| Formula | Space group | Theory | Calculated bandgap energy [eV] |
|---|---|---|---|
| Mg2Pb5Se2Te5 | R3m, rhombohedral | DFT-HSE06 | 0.6 |
| Mg2NTe | P6_3/mmc, hexagonal | DFT-r2SCAN | 0.0 |